Simulation summary

[HSE06+D3] rubidium auride (Cmcm, orthorhombic): volume of the conventional unit cell = 269.4 Å³, number of formula units Z = 4
[DFT-r2SCAN] La2Rh (Cmcm): unit cell volume (12 atoms) = 350.5 Å³, volume per atom = 29.21 Å³